With DFT (r2SCAN), we obtain for triclinic FeMo₃S₄ (space group P1̄) a Fe root mean square displacement (1D RMSD) at 0 K of 0.053 Å, a Mo root mean square displacement (1D RMSD) at 0 K of 0.031 Å and a S root mean square displacement (1D RMSD) at 0 K of 0.047 Å.

With DFT (r2SCAN), we obtain for monoclinic BaSc₂Si₃O₁₀ (space group P2₁/m) a Ba root mean square displacement (1D RMSD) at 0 K of 0.037 Å, a Sc root mean square displacement (1D RMSD) at 0 K of 0.041 Å, a Si root mean square displacement (1D RMSD) at 0 K of 0.040 Å and an O root mean square displacement (1D RMSD) at 0 K of 0.057 Å.

With DFT (r2SCAN), we obtain for orthorhombic Ba₄PdTi₂O₁₀ (space group Cmce) a Ba root mean square displacement (1D RMSD) at 0 K of 0.038 Å, a Pd root mean square displacement (1D RMSD) at 0 K of 0.031 Å, a Ti root mean square displacement (1D RMSD) at 0 K of 0.038 Å and an O root mean square displacement (1D RMSD) at 0 K of 0.061 Å.

Calculations on rhombohedral ZnAlPSe (space group R3m) with DFT (r2SCAN) yield a Zn root mean square displacement (1D RMSD) at 0 K of 0.048 Å, an Al root mean square displacement (1D RMSD) at 0 K of 0.051 Å, a P root mean square displacement (1D RMSD) at 0 K of 0.048 Å and a Se root mean square displacement (1D RMSD) at 0 K of 0.041 Å.

Calculations on alpha-LaSc₃(BO₃)₄ with DFT (r2SCAN) yield a La root mean square displacement (1D RMSD) at 0 K of 0.037 Å, a Sc root mean square displacement (1D RMSD) at 0 K of 0.041 Å, a B root mean square displacement (1D RMSD) at 0 K of 0.052 Å and an O root mean square displacement (1D RMSD) at 0 K of 0.059 Å.

Calculations on orthorhombic BaY₂Te₄ (space group Cmcm) with r²SCAN+rVV10 yield a Ba root mean square displacement (1D RMSD) at 0 K of 0.044 Å, an Y root mean square displacement (1D RMSD) at 0 K of 0.043 Å and a Te root mean square displacement (1D RMSD) at 0 K of 0.042 Å.